DFT results

Calculations on As1 Cu1 F5 [#15] with r2SCAN+rVV10 shifted to the HSE06 gap yield a direct absorption onset at α = 1 μm⁻¹ of 4.83 eV, a computed energy difference ΔE (absorption onset minus band gap) of 0.13 eV, a direct absorption onset at α = 10 μm⁻¹ of 5.23 eV, an absorption coefficient at 589 nm from direct transitions of 0.00 per μm and a theoretical maximum power conversion efficiency of a 0.5 μm thick solar cell from direct absorption of 0.0 %.

With r2SCAN shifted to the HSE06 gap, we obtain for K2CdF4 [Pbam] a direct absorption onset at α = 1 μm⁻¹ of 7.09 eV, a computed energy difference ΔE (absorption onset minus band gap) of 0.88 eV, a direct absorption onset at α = 10 μm⁻¹ of 7.50 eV, an absorption coefficient at 589 nm from direct transitions of 0.00 per μm and a theoretical maximum power conversion efficiency of a 0.5 μm thick solar cell from direct absorption of 0.0 %.

Calculations on Ag1 F6 Mg2 Rb1 [#123] with r2SCAN shifted to the HSE06 gap yield a direct absorption onset at α = 1 μm⁻¹ of 6.20 eV, a computed energy difference ΔE (absorption onset minus band gap) of 0.84 eV, a direct absorption onset at α = 10 μm⁻¹ of 7.60 eV, an absorption coefficient at 589 nm from direct transitions of 0.00 per μm and a theoretical maximum power conversion efficiency of a 0.5 μm thick solar cell from direct absorption of 0.0 %.

With r2SCAN+rVV10 shifted to the HSE06 gap, we obtain for Ba(OH)I·4H2O [P-1] a direct absorption onset at α = 1 μm⁻¹ of 4.89 eV, a computed energy difference ΔE (absorption onset minus band gap) of 0.07 eV, a direct absorption onset at α = 10 μm⁻¹ of 5.79 eV, an absorption coefficient at 589 nm from direct transitions of 0.00 per μm and a theoretical maximum power conversion efficiency of a 0.5 μm thick solar cell from direct absorption of 0.0 %.

With r2SCAN+rVV10 shifted to the HSE06 gap, we obtain for C₂H₈CdCl₃N [#14] a direct absorption onset at α = 1 μm⁻¹ of 6.00 eV, a computed energy difference ΔE (absorption onset minus band gap) of 0.37 eV, a direct absorption onset at α = 10 μm⁻¹ of 6.28 eV, an absorption coefficient at 589 nm from direct transitions of 0.00 per μm and a theoretical maximum power conversion efficiency of a 0.5 μm thick solar cell from direct absorption of 0.0 %.

Calculations on Ag1 Cl6 Mn1 Rh1 [#163] with r2SCAN+U shifted to the HSE06 gap yield a direct absorption onset at α = 1 μm⁻¹ of 2.90 eV, a computed energy difference ΔE (absorption onset minus band gap) of 0.11 eV, a direct absorption onset at α = 10 μm⁻¹ of 2.97 eV, an absorption coefficient at 589 nm from direct transitions of 0.00 per μm and a theoretical maximum power conversion efficiency of a 0.5 μm thick solar cell from direct absorption of 5.8 %.

With r2SCAN shifted to the HSE06 gap, we obtain for H8 Li2 Mg3 [#64] a direct absorption onset at α = 1 μm⁻¹ of 5.02 eV, a computed energy difference ΔE (absorption onset minus band gap) of 0.80 eV, a direct absorption onset at α = 10 μm⁻¹ of 5.86 eV, an absorption coefficient at 589 nm from direct transitions of 0.00 per μm and a theoretical maximum power conversion efficiency of a 0.5 μm thick solar cell from direct absorption of 0.0 %.

Calculations on Co1 Li4 O6 Pd1 [#5] with r2SCAN+U shifted to the HSE06 gap yield a direct absorption onset at α = 1 μm⁻¹ of 2.90 eV, a computed energy difference ΔE (absorption onset minus band gap) of 0.17 eV, a direct absorption onset at α = 10 μm⁻¹ of 2.97 eV, an absorption coefficient at 589 nm from direct transitions of 0.00 per μm and a theoretical maximum power conversion efficiency of a 0.5 μm thick solar cell from direct absorption of 5.8 %.

Calculations on B2 O6 Ra1 Sn1 [#148] with r2SCAN shifted to the HSE06 gap yield a direct absorption onset at α = 1 μm⁻¹ of 6.00 eV, a computed energy difference ΔE (absorption onset minus band gap) of 0.50 eV, a direct absorption onset at α = 10 μm⁻¹ of 6.58 eV, an absorption coefficient at 589 nm from direct transitions of 0.00 per μm and a theoretical maximum power conversion efficiency of a 0.5 μm thick solar cell from direct absorption of 0.0 %.

With r2SCAN+rVV10 shifted to the HSE06 gap, we obtain for Ag1 Br3 Mg1 [#162] a direct absorption onset at α = 1 μm⁻¹ of 4.09 eV, a computed energy difference ΔE (absorption onset minus band gap) of 0.09 eV, a direct absorption onset at α = 10 μm⁻¹ of 4.85 eV, an absorption coefficient at 589 nm from direct transitions of 0.00 per μm and a theoretical maximum power conversion efficiency of a 0.5 μm thick solar cell from direct absorption of 0.0 %.

With r2SCAN shifted to the HSE06 gap, we obtain for Cu2 Ga1 O7 Sm1 Sr2 [#46] (remark: 4f levels left out) a direct absorption onset at α = 1 μm⁻¹ of 3.36 eV, a computed energy difference ΔE (absorption onset minus band gap) of 0.63 eV, a direct absorption onset at α = 10 μm⁻¹ of 3.49 eV, an absorption coefficient at 589 nm from direct transitions of 0.00 per μm and a theoretical maximum power conversion efficiency of a 0.5 μm thick solar cell from direct absorption of 1.5 %.

With r2SCAN shifted to the HSE06 gap, we obtain for F1 O4 Rh1 S1 [#2] a direct absorption onset at α = 1 μm⁻¹ of 3.44 eV, a computed energy difference ΔE (absorption onset minus band gap) of 0.22 eV, a direct absorption onset at α = 10 μm⁻¹ of 3.82 eV, an absorption coefficient at 589 nm from direct transitions of 0.00 per μm and a theoretical maximum power conversion efficiency of a 0.5 μm thick solar cell from direct absorption of 1.6 %.

With r2SCAN+rVV10 shifted to the HSE06 gap, we obtain for Ba3PbBr8 [I4/mmm] a direct absorption onset at α = 1 μm⁻¹ of 4.80 eV, a computed energy difference ΔE (absorption onset minus band gap) of 0.16 eV, a direct absorption onset at α = 10 μm⁻¹ of 4.96 eV, an absorption coefficient at 589 nm from direct transitions of 0.00 per μm and a theoretical maximum power conversion efficiency of a 0.5 μm thick solar cell from direct absorption of 0.0 %.

With r2SCAN+U+rVV10 shifted to the HSE06 gap, we obtain for Cl6 Co1 Ir1 Tl1 [#5] a direct absorption onset at α = 1 μm⁻¹ of 3.34 eV, a computed energy difference ΔE (absorption onset minus band gap) of 0.07 eV, a direct absorption onset at α = 10 μm⁻¹ of 3.79 eV, an absorption coefficient at 589 nm from direct transitions of 0.00 per μm and a theoretical maximum power conversion efficiency of a 0.5 μm thick solar cell from direct absorption of 1.9 %.

With r2SCAN+rVV10 shifted to the HSE06 gap, we obtain for C12H8F2N2 [P21/c] a direct absorption onset at α = 1 μm⁻¹ of 3.31 eV, a computed energy difference ΔE (absorption onset minus band gap) of 0.21 eV, a direct absorption onset at α = 10 μm⁻¹ of 3.41 eV, an absorption coefficient at 589 nm from direct transitions of 0.00 per μm and a theoretical maximum power conversion efficiency of a 0.5 μm thick solar cell from direct absorption of 2.3 %.

With r2SCAN+rVV10 shifted to the HSE06 gap, we obtain for C₅H₈O₃S₂ [#14] a direct absorption onset at α = 1 μm⁻¹ of 4.26 eV, a computed energy difference ΔE (absorption onset minus band gap) of 0.19 eV, a direct absorption onset at α = 10 μm⁻¹ of 4.40 eV, an absorption coefficient at 589 nm from direct transitions of 0.00 per μm and a theoretical maximum power conversion efficiency of a 0.5 μm thick solar cell from direct absorption of 0.0 %.

Calculations on Ba2 H1 O3 Sc1 [#107] with r2SCAN shifted to the HSE06 gap yield a direct absorption onset at α = 1 μm⁻¹ of 5.36 eV, a computed energy difference ΔE (absorption onset minus band gap) of 0.35 eV, a direct absorption onset at α = 10 μm⁻¹ of 5.45 eV, an absorption coefficient at 589 nm from direct transitions of 0.00 per μm and a theoretical maximum power conversion efficiency of a 0.5 μm thick solar cell from direct absorption of 0.0 %.

Calculations on Co1 O6 Sc2 Ti1 [#146] with r2SCAN+U shifted to the HSE06 gap yield a direct absorption onset at α = 1 μm⁻¹ of 4.03 eV, a computed energy difference ΔE (absorption onset minus band gap) of 0.01 eV, a direct absorption onset at α = 10 μm⁻¹ of 4.34 eV, an absorption coefficient at 589 nm from direct transitions of 0.00 per μm and a theoretical maximum power conversion efficiency of a 0.5 μm thick solar cell from direct absorption of 0.0 %.

With r2SCAN shifted to the HSE06 gap, we obtain for CaHfGeO5 [C2/c] a direct absorption onset at α = 1 μm⁻¹ of 5.82 eV, a computed energy difference ΔE (absorption onset minus band gap) of 0.19 eV, a direct absorption onset at α = 10 μm⁻¹ of 6.80 eV, an absorption coefficient at 589 nm from direct transitions of 0.00 per μm and a theoretical maximum power conversion efficiency of a 0.5 μm thick solar cell from direct absorption of 0.0 %.

Calculations on Ca2 Mg1 O8 Ra1 Si2 [#147] with r2SCAN shifted to the HSE06 gap yield a direct absorption onset at α = 1 μm⁻¹ of 6.88 eV, a computed energy difference ΔE (absorption onset minus band gap) of 0.21 eV, a direct absorption onset at α = 10 μm⁻¹ of 7.66 eV, an absorption coefficient at 589 nm from direct transitions of 0.00 per μm and a theoretical maximum power conversion efficiency of a 0.5 μm thick solar cell from direct absorption of 0.0 %.

Calculations on As4 K1 N3 O6 [#191] with r2SCAN shifted to the HSE06 gap yield a direct absorption onset at α = 1 μm⁻¹ of 4.56 eV, a computed energy difference ΔE (absorption onset minus band gap) of 0.44 eV, a direct absorption onset at α = 10 μm⁻¹ of 5.01 eV, an absorption coefficient at 589 nm from direct transitions of 0.00 per μm and a theoretical maximum power conversion efficiency of a 0.5 μm thick solar cell from direct absorption of 0.0 %.

Calculations on scheelite strontium tungsten oxide [#88] with r2SCAN shifted to the HSE06 gap yield a direct absorption onset at α = 1 μm⁻¹ of 6.23 eV, a computed energy difference ΔE (absorption onset minus band gap) of 0.16 eV, a direct absorption onset at α = 10 μm⁻¹ of 6.44 eV, an absorption coefficient at 589 nm from direct transitions of 0.00 per μm and a theoretical maximum power conversion efficiency of a 0.5 μm thick solar cell from direct absorption of 0.0 %.

With r2SCAN shifted to the HSE06 gap, we obtain for ordered Cs₀.₅K₀.₂₅Na₀.₂₅H [#10] a direct absorption onset at α = 1 μm⁻¹ of 3.41 eV, a computed energy difference ΔE (absorption onset minus band gap) of 0.23 eV, a direct absorption onset at α = 10 μm⁻¹ of 3.90 eV, an absorption coefficient at 589 nm from direct transitions of 0.00 per μm and a theoretical maximum power conversion efficiency of a 0.5 μm thick solar cell from direct absorption of 1.9 %.

With r2SCAN shifted to the HSE06 gap + SOC, we obtain for CaPbGa4O8 [Imm2] a direct absorption onset at α = 1 μm⁻¹ of 4.46 eV, a computed energy difference ΔE (absorption onset minus band gap) of 0.04 eV, a direct absorption onset at α = 10 μm⁻¹ of 4.57 eV, an absorption coefficient at 589 nm from direct transitions of 0.00 per μm and a theoretical maximum power conversion efficiency of a 0.5 μm thick solar cell from direct absorption of 0.0 %.

Calculations on Al1 C1 Na2 O7 P1 [#11] with r2SCAN shifted to the HSE06 gap yield a direct absorption onset at α = 1 μm⁻¹ of 7.97 eV, a computed energy difference ΔE (absorption onset minus band gap) of 0.85 eV, a direct absorption onset at α = 10 μm⁻¹ of 8.77 eV, an absorption coefficient at 589 nm from direct transitions of 0.00 per μm and a theoretical maximum power conversion efficiency of a 0.5 μm thick solar cell from direct absorption of 0.0 %.

Calculations on ordered TmSI₀.₅Cl₀.₅ [#25] with r2SCAN+rVV10 shifted to the HSE06 gap (remark: 4f levels left out) yield a direct absorption onset at α = 1 μm⁻¹ of 3.70 eV, a computed energy difference ΔE (absorption onset minus band gap) of 0.21 eV, a direct absorption onset at α = 10 μm⁻¹ of 4.13 eV, an absorption coefficient at 589 nm from direct transitions of 0.00 per μm and a theoretical maximum power conversion efficiency of a 0.5 μm thick solar cell from direct absorption of 0.7 %.

With r2SCAN shifted to the HSE06 gap, we obtain for Li3SmTb2S6 [C2/m] (remark: 4f levels left out) a direct absorption onset at α = 1 μm⁻¹ of 3.72 eV, a computed energy difference ΔE (absorption onset minus band gap) of 0.96 eV, a direct absorption onset at α = 10 μm⁻¹ of 3.79 eV, an absorption coefficient at 589 nm from direct transitions of 0.00 per μm and a theoretical maximum power conversion efficiency of a 0.5 μm thick solar cell from direct absorption of 0.4 %.

Calculations on F4 N2 V1 [#10] with r2SCAN+U+rVV10 shifted to the HSE06 gap yield a direct absorption onset at α = 1 μm⁻¹ of 5.79 eV, a computed energy difference ΔE (absorption onset minus band gap) of 1.74 eV, a direct absorption onset at α = 10 μm⁻¹ of 6.29 eV, an absorption coefficient at 589 nm from direct transitions of 0.00 per μm and a theoretical maximum power conversion efficiency of a 0.5 μm thick solar cell from direct absorption of 0.0 %.

With r2SCAN shifted to the HSE06 gap + SOC, we obtain for Ra2HgO2I2 [C2/m] a direct absorption onset at α = 1 μm⁻¹ of 4.10 eV, a computed energy difference ΔE (absorption onset minus band gap) of 0.18 eV, a direct absorption onset at α = 10 μm⁻¹ of 4.80 eV, an absorption coefficient at 589 nm from direct transitions of 0.00 per μm and a theoretical maximum power conversion efficiency of a 0.5 μm thick solar cell from direct absorption of 0.0 %.

Calculations on Ca1 Fe4 O8 Ra1 [#162] with r2SCAN+U shifted to the HSE06 gap yield a direct absorption onset at α = 1 μm⁻¹ of 4.72 eV, a computed energy difference ΔE (absorption onset minus band gap) of 0.02 eV, a direct absorption onset at α = 10 μm⁻¹ of 4.81 eV, an absorption coefficient at 589 nm from direct transitions of 0.00 per μm and a theoretical maximum power conversion efficiency of a 0.5 μm thick solar cell from direct absorption of 0.0 %.

Calculations on Cl4 Cs2 F2 Th1 [#12] with r2SCAN+rVV10 shifted to the HSE06 gap yield a direct absorption onset at α = 1 μm⁻¹ of 6.66 eV, a computed energy difference ΔE (absorption onset minus band gap) of 0.16 eV, a direct absorption onset at α = 10 μm⁻¹ of 6.82 eV, an absorption coefficient at 589 nm from direct transitions of 0.00 per μm and a theoretical maximum power conversion efficiency of a 0.5 μm thick solar cell from direct absorption of 0.0 %.

Calculations on Ga2 Hf1 O8 Sr3 [#164] with r2SCAN shifted to the HSE06 gap yield a direct absorption onset at α = 1 μm⁻¹ of 5.19 eV, a computed energy difference ΔE (absorption onset minus band gap) of 0.06 eV, a direct absorption onset at α = 10 μm⁻¹ of 6.18 eV, an absorption coefficient at 589 nm from direct transitions of 0.00 per μm and a theoretical maximum power conversion efficiency of a 0.5 μm thick solar cell from direct absorption of 0.0 %.